compound	symmetry	functional	result
Ca$_{2}$Sn$_{3}$O$_{8}$	C2/m, no. 12	Boltzmann equation in r2SCAN	wave-like tunneling fraction of the lattice thermal conductivity at 300 K from the Boltzmann transport equation with r2SCAN 3 %; Tr(κ$_{L}$)/3 (r2SCAN, T = 300 K) 10.47 W m-1 K-1; highest-to-lowest directional ratio of lattice thermal conductivity κ$_{l}$ at 300 K obtained by solving the BTE with r2SCAN force constants 1.75; κ$_{lat}$ along the lowest-conductivity axis (T = 300 K, BTE, r²SCAN) 7.28 W m-1 K-1; mean phonon Γ/ω at 300 K (r2SCAN BTE) 1.3 %
Sr$_{2}$GaTaO$_{6}$	I4/m, no. 87	Boltzmann equation in r2SCAN	wave-like tunneling fraction of the lattice thermal conductivity at 300 K from the Boltzmann transport equation with r2SCAN 13 %; average lattice thermal conductivity at 300 K from the Boltzmann transport equation with r2SCAN 4.31 W m-1 K-1; highest-to-lowest directional ratio of lattice thermal conductivity κ$_{l}$ at 300 K obtained by solving the BTE with r2SCAN force constants 1.24; κ$_{lat}$ along the lowest-conductivity axis (T = 300 K, BTE, r²SCAN) 3.99 W m-1 K-1; mean phonon Γ/ω at 300 K (r2SCAN BTE) 3.1 %; r2SCAN lattice thermal conductivity at 300 K for a grain size of 20 nm 3.3 W m-1 K-1
RbSrBiO3	P-3	Boltzmann equation in r2SCAN	wave-like tunneling fraction of the lattice thermal conductivity at 300 K from the Boltzmann transport equation with r2SCAN 29 %; Tr(κ$_{L}$)/3 (r2SCAN, T = 300 K) 0.96 W m-1 K-1; highest-to-lowest directional ratio of lattice thermal conductivity κ$_{l}$ at 300 K obtained by solving the BTE with r2SCAN force constants 1.42; κ$_{lat}$ along the lowest-conductivity axis (T = 300 K, BTE, r²SCAN) 0.75 W m-1 K-1; mean phonon Γ/ω at 300 K (r2SCAN BTE) 7.8 %
Tm2S3	P21/m	Boltzmann equation in r2SCAN	wave-like tunneling fraction of the lattice thermal conductivity at 300 K from the Boltzmann transport equation with r2SCAN 7 %; average lattice thermal conductivity at 300 K from the Boltzmann transport equation with r2SCAN 2.83 W m-1 K-1; r2SCAN anisotropy ratio (max/min) of the lattice thermal conductivity κ$_{L}$ at 300 K 2.1; lowest directional κ$_{L}$ at 300 K (r2SCAN) 1.88 W m-1 K-1; mean relative phonon linewidth at 300 K (r2SCAN) 1.9 %